Ba1 La1 Zn4 [No. 191] by r2SCAN (remark: metallic, and in good metals electrons carry most of the heat) → bulk over shear modulus 4.68, longitudinal sound speed 2.95 km/s, transverse sound speed 1.20 km/s, mean sound speed 1.36 km/s, Debye temperature 138 K, minimum lattice thermal conductivity 0.35 W/(m K)
As4 Ni2 Pd2 Ti1 Zr2 [No. 6] by r2SCAN (remark: metallic, and in good metals electrons carry most of the heat) → bulk over shear modulus 2.30, longitudinal sound speed 5.34 km/s, transverse sound speed 2.80 km/s, mean sound speed 3.13 km/s, Debye temperature 365 K, minimum lattice thermal conductivity 0.93 W/(m K)
TmRh3B2 [P6/mmm] by r2SCAN (remark: metallic, and in good metals electrons carry most of the heat) → bulk over shear modulus 2.00, longitudinal sound speed 5.99 km/s, transverse sound speed 3.28 km/s, mean sound speed 3.66 km/s, Debye temperature 465 K, minimum lattice thermal conductivity 1.3 W/(m K)
Ag3CuS2 [I41/a] by r2SCAN → bulk over shear modulus 4.27, longitudinal sound speed 2.95 km/s, transverse sound speed 1.25 km/s, mean sound speed 1.41 km/s, Debye temperature 157 K, minimum lattice thermal conductivity 0.42 W/(m K)
Co3 Ir3 Ta2 [No. 47] by r2SCAN (remark: metallic, and in good metals electrons carry most of the heat) → bulk over shear modulus 1.90, longitudinal sound speed 5.12 km/s, transverse sound speed 2.85 km/s, mean sound speed 3.17 km/s, Debye temperature 396 K, minimum lattice thermal conductivity 1.1 W/(m K)
Hf3 S6 Sc1 [No. 12] by r2SCAN (remark: metallic, and in good metals electrons carry most of the heat) → bulk over shear modulus 1.54, longitudinal sound speed 4.95 km/s, transverse sound speed 2.92 km/s, mean sound speed 3.23 km/s, Debye temperature 354 K, minimum lattice thermal conductivity 0.81 W/(m K)
Hf2BN [Cmcm] by r2SCAN (remark: metallic, and in good metals electrons carry most of the heat) → bulk over shear modulus 1.56, longitudinal sound speed 5.76 km/s, transverse sound speed 3.38 km/s, mean sound speed 3.75 km/s, Debye temperature 484 K, minimum lattice thermal conductivity 1.3 W/(m K)
Ca4Ni3CoSi8O24 [P2] by r²SCAN+U → bulk over shear modulus 1.82, longitudinal sound speed 7.52 km/s, transverse sound speed 4.23 km/s, mean sound speed 4.71 km/s, Debye temperature 631 K, minimum lattice thermal conductivity 1.8 W/(m K)